Computed values

[a learned potential (on structures that it relaxed and DFT didn't)] Ga3SiCN3 (Pm, #6), ion: Cu, by: interstitial, directions: 1: MLIP migration barrier of interstitial Cu along the lowest-energy path = 1.229 eV